Calculated properties

LiCaP [P63/mmc]; r²SCAN; unit-cell volume (Z = 2): 115.4 Å³; volume per atom: 19.24 Å³
hexagonal Sc<sub>2</sub>PdSi<sub>3</sub> [No. 194]; r²SCAN; unit-cell volume: 406.1 Å³; number of formula units Z: 4
orthorhombic AuCdIn<sub>8</sub> [No. 21]; SevenNet-l3i5 (machine-learned potential); unit-cell volume (Z = 2): 533.0 Å³
monoclinic Pb<sub>3</sub>SnS<sub>4</sub> [No. 12]; HISS; unit-cell volume (16 atoms): 413.8 Å³
KNa2YCl6 [R3]; PET-OMAD-S (machine-learned potential); unit-cell volume (hexagonal axes): 835.5 Å³; number of formula units Z: 3
hexagonal WS<sub>3</sub> [No. 191]; PBE; unit-cell volume: 336.0 Å³; number of formula units Z: 3
Zr2Cu [I4/mmm]; MACE-MPA-0 (machine-learned potential); unit-cell volume: 117.4 Å³; number of atoms in the cell: 6; volume per atom: 19.56 Å³
orthorhombic Mg<sub>11</sub>Ni<sub>4</sub>In<sub>9</sub> [No. 65]; r²SCAN; unit-cell volume (48 atoms): 961.0 Å³
hexagonal ScPt [No. 194]; PBE; unit-cell volume (Z = 2): 81.28 Å³
IrCuAl2 [Cmme]; r²SCAN+SOC; unit-cell volume (16 atoms): 212.5 Å³; volume per atom: 13.28 Å³
monoclinic La<sub>4</sub>Hf<sub>3</sub>ZrGe<sub>4</sub> [No. 12]; HSE06; unit-cell volume: 610.6 Å³; number of formula units Z: 2
Au2Ag2Ga [C2/c]; HSE06; unit-cell volume: 345.4 Å³; number of formula units Z: 4
monoclinic Hf<sub>3</sub>Fe<sub>2</sub>CoPt<sub>6</sub> [No. 12]; PBEsol (remark: doubtful: it relaxed to a cell whose proportions differ from the given one's by over 8%); unit-cell volume (24 atoms): 357.1 Å³
Cs2PdH4 [P42/mnm]; r²SCAN; unit-cell volume (14 atoms): 343.0 Å³; volume per atom: 24.50 Å³
O6SSeSr2 [No. 6]; PBEsol; unit-cell volume (Z = 1): 145.1 Å³
rhombohedral Y<sub>2</sub>TiAl<sub>3</sub> [No. 166]; r²SCAN; unit-cell volume (hexagonal axes, 18 atoms): 377.6 Å³; volume per atom: 20.98 Å³
monoclinic BaLa<sub>2</sub>MnO<sub>6</sub> [No. 4]; r²SCAN+U; unit-cell volume: 289.8 Å³; number of atoms in the cell: 20; volume per atom: 14.49 Å³
Nb2WVO8 [Cmm2]; r²SCAN (remark: not the ground state); unit-cell volume (Z = 2): 269.3 Å³
B2NAs [R3m]; SevenNet-0 (machine-learned potential) (remark: doubtful: it relaxed to a cell whose proportions differ from the given one's by over 8%); unit-cell volume (hexagonal axes): 111.9 Å³; number of atoms in the cell: 12
tetragonal BaPt<sub>2</sub>Zn<sub>4</sub> [No. 136]; r²SCAN; unit-cell volume (14 atoms): 258.3 Å³
Hg2Sn2BiAs3 [C2]; PET-OMAD-S (machine-learned potential); unit-cell volume: 470.8 Å³; number of atoms in the cell: 16; volume per atom: 29.42 Å³
NaLiBe2Bi2 [P-3m1]; PET-OMAD-S (machine-learned potential); unit-cell volume: 125.7 Å³; number of atoms in the cell: 6
KRa2BiO5 [Immm]; r²SCAN; unit-cell volume (18 atoms): 357.3 Å³
rhombohedral Mg<sub>2</sub>Pb<sub>2</sub>S<sub>3</sub>Se [No. 160]; PET-OMat-S (machine-learned potential); unit-cell volume (hexagonal axes): 712.7 Å³; number of formula units Z: 3; volume per atom: 29.70 Å³